Computed values

## monoclinic NiO₃Rb₂ (space group C2/c)
r²SCAN+U results
magnetic moment: 0.00 μB/atom